DFT results

With DFT-r2SCAN, we obtain for Ba3Ga4Sn4 [Immm] a states at the Fermi level of 0.33 per eV per atom.

With r2SCAN+U, we obtain for AgCuF4 [I4/mcm, #140] a states at the Fermi level of 0.62 per eV per atom.

Calculations on Ba2InBi2 [Cmc2_1, #36] with r2SCAN+rVV10 yield a states at the Fermi level of 0.37 per eV per atom.

With DFT-r2SCAN, we obtain for CrAg3Au12 [P4/mmm, #123] a states at the Fermi level of 0.29 per eV per atom.

Calculations on La2NiPt6Ge [C2/m, #12] with DFT-r2SCAN yield a states at the Fermi level of 0.40 per eV per atom.

Calculations on CaYCuAg [F-43m] with DFT-r2SCAN yield a states at the Fermi level of 0.76 per eV per atom.

With DFT-r2SCAN, we obtain for Sc2Ta4Zn3C3 [C2/c, #15] a states at the Fermi level of 0.40 per eV per atom.

With DFT-r2SCAN, we obtain for Mg7InGa5 [Imm2, #44] a states at the Fermi level of 0.36 per eV per atom.

With DFT-r2SCAN, we obtain for LiWPt6 [P4/mmm, #123] a states at the Fermi level of 0.52 per eV per atom.

With DFT-r2SCAN, we obtain for Hf2AuAl3 [Fmmm, #69] a states at the Fermi level of 0.28 per eV per atom.

With DFT-r2SCAN, we obtain for NbMn4Al [F-43m] a states at the Fermi level of 0.81 per eV per atom.

Calculations on SrRuO3 [C222_1, #20] with DFT-r2SCAN yield a states at the Fermi level of 0.32 per eV per atom.

Calculations on RhPt6Cu5 [Immm, #71] with DFT-r2SCAN yield a states at the Fermi level of 0.89 per eV per atom.

Calculations on Mg2Ru2As [P4/mbm] with DFT-r2SCAN yield a states at the Fermi level of 0.28 per eV per atom.

With DFT-r2SCAN, we obtain for MgInGa [P-62m, #189] a states at the Fermi level of 0.34 per eV per atom.

With r2SCAN+rVV10, we obtain for Ba2Pt3AuSb4 [P-4m2] a states at the Fermi level of 0.49 per eV per atom.

Calculations on Ti2NbAl [Cmcm, #63] with DFT-r2SCAN yield a states at the Fermi level of 0.70 per eV per atom.

Calculations on Li3PaNp2Te6 [C2/m, #12] with r2SCAN+rVV10 yield a states at the Fermi level of 0.46 per eV per atom.

With DFT-r2SCAN, we obtain for CuAl2 [I4/mmm, #139] a states at the Fermi level of 0.34 per eV per atom.

Calculations on MgAg2Cd [Fm-3m, #225] with DFT-r2SCAN yield a states at the Fermi level of 0.26 per eV per atom.

Calculations on Ca2Au3Zn4In [P-4m2, #115] with DFT-r2SCAN yield a states at the Fermi level of 0.45 per eV per atom.

With DFT-r2SCAN, we obtain for Gd3Cu4Sn4 [Immm, #71] a states at the Fermi level of 0.21 per eV per atom.

With DFT-r2SCAN, we obtain for Sc2GaAl2 [Amm2, #38] a states at the Fermi level of 0.54 per eV per atom.

Calculations on Fe2Rh6B [Fm-3m, #225] with DFT-r2SCAN yield a states at the Fermi level of 0.61 per eV per atom.